Within DFT-PBEsol, ZrMo2N3 [P4/nmm, #129] is found to have a lowest optical-branch frequency at the BZ center (negative for an imaginary mode) of -157.8 cm-1.